Calculated properties

| compound | space group | method | result |
|---|---|---|---|
| cubic double perovskite barium zinc tungstate | - | LDA | unit cell volume (Z = 4) 511.2 Å³ |
| V3O4 | I4_1md, tetragonal | r2SCAN+U | unit cell volume (Z = 4) 301.8 Å³ |
| HgN3 (mercury(I) azide) | P2_1/c, monoclinic | PET-OMat-S+D3(BJ) (machine-learned potential) | unit cell volume 271.3 Å³; number of atoms in the cell 16 |
| TiRu4Al3 | Fmmm | r²SCAN | unit cell volume 434.1 Å³; number of atoms in the cell 32; volume per atom 13.57 Å³ |